crystal & space group & method & result \\
\hline
monoclinic Y₄IrTe₂S & P2/m, monoclinic & r²SCAN+rVV10 & unit cell volume 208.2 Å³; number of atoms in the cell 8; volume per atom 26.02 Å³ \\
orthorhombic RbCdHfF₇ & Cmcm, orthorhombic & r²SCAN & volume of the conventional unit cell 640.4 Å³; number of atoms in the cell 40 \\
orthorhombic dicobalt boride (Co₂B) & Fddd, orthorhombic & SevenNet-l3i5 (machine-learned potential) & cell volume V 419.1 Å³; number of atoms in the cell 48 \\
tetragonal ZnWS₄ & I-4, tetragonal & r²SCAN+rVV10 & unit cell volume (12 atoms) 286.0 Å³ \\
cubic MgRh₂In & Fm-3m, cubic & CHGNet 0.3.0 (machine-learned potential) & cell volume V 258.1 Å³; number of atoms in the cell 16 \\
h-boron nitride & P6₃/mmc, hexagonal & LDA & unit-cell volume (4 atoms) 34.85 Å³; volume per atom 8.712 Å³ \\
HfRhPtSi & I-4m2 & HSE06 & volume of the unit cell (Z = 2) 122.3 Å³; volume per atom 15.29 Å³ \\
chalcopyrite zinc germanium arsenide & I-42d, tetragonal & PBE & conventional cell volume (16 atoms) 375.8 Å³; volume per atom 23.49 Å³ \\
WPt3Cu2 & P4/mmm & r²SCAN & unit-cell volume (Z = 1) 84.67 Å³ \\
rhombohedral trithiazyl trifluoride (N₃S₃F₃) & R-3, rhombohedral & r²SCAN+D4 & cell volume V (hexagonal axes) 822.4 Å³; number of atoms in the cell 54; volume per atom 15.23 Å³ \\
antifluorite rubidium monoxide & Fm-3m, cubic & PET-MAD-S 1.6+D3(BJ) (machine-learned potential) & unit-cell volume (Z = 4) 301.7 Å³ \\
hexagonal KYO₂ & P6₃/mmc, hexagonal & PET-OMat-S (machine-learned potential) & unit-cell volume 131.1 Å³; number of formula units Z 2 \\